1. MoBr$_{3}$ [P6$_{3}$/mcm], at T = 600 K: r2SCAN+U+rVV10 κ$_{lat}$ 1.9 W/(m K), κ$_{lat}$ without phonon-isotope scattering 1.9 W/(m K), κ$_{lat}$ (grain size 100 nm) 1.6 W/(m K), thermal diffusivity due to phonons 1.4 mm²/s, isochoric volumetric heat capacity 1.37 MJ/(m³ K), heat-capacity-weighted anharmonic linewidth-to-frequency ratio in percent 3.3
2. SrAl$_{2}$Sb$_{2}$ [R$\bar{3}$m], at T = 600 K: r2SCAN+rVV10 κ$_{L}$,a 4.8 W/(m K), lattice thermal conductivity κ$_{l}$ in the b direction 4.8 W/(m K), κ$_{L}$ along c 4.0 W/(m K)
3. Mg$_{2}$TiSnO$_{6}$ [R3], at T = 600 K: r2SCAN κ$_{L}$,a 4.8 W/(m K), lattice thermal conductivity κ$_{l}$ in the b direction 4.8 W/(m K), κ$_{L}$ along c 5.1 W/(m K)
4. BiScO3 [R3c], at 300 K: r2SCAN κ$_{L}$,a 3.2 W/(m K), lattice thermal conductivity κ$_{l}$ in the b direction 3.2 W/(m K), κ$_{L}$ along c 3.4 W/(m K)
5. In$_{2}$SeS$_{2}$ [I4$_{1}$md], at T = 300 K: r2SCAN+rVV10 κ$_{L}$,a 1.6 W/(m K), lattice thermal conductivity κ$_{l}$ in the b direction 1.6 W/(m K), κ$_{L}$ along c 1.4 W/(m K)
6. Zr$_{2}$S [Pnnm], at T = 600 K: r2SCAN (remark: metallic, and in good metals electrons carry most of the heat; by PBEsol, their part is 6.1 W/(m K) at 300 K; the lattice part leaves out scattering by electrons, so may be too high) κ$_{L}$,a 3.0 W/(m K), lattice thermal conductivity κ$_{l}$ in the b direction 2.4 W/(m K), κ$_{L}$ along c 6.0 W/(m K)
7. CaMg$_{5}$As$_{4}$ [P$\bar{3}$m1], at T = 300 K: r2SCAN κ$_{L}$,a 2.3 W/(m K), lattice thermal conductivity κ$_{l}$ in the b direction 2.3 W/(m K), κ$_{L}$ along c 2.1 W/(m K)
8. MgSn(AsO4)2 [C2/m], at 300 K: r2SCAN κ$_{lat}$ 8.9 W/(m K), κ$_{lat}$ without phonon-isotope scattering 8.9 W/(m K), κ$_{lat}$ (grain size 100 nm) 5.8 W/(m K), thermal diffusivity due to phonons 3.7 mm²/s, isochoric volumetric heat capacity 2.41 MJ/(m³ K), heat-capacity-weighted anharmonic linewidth-to-frequency ratio in percent 1.6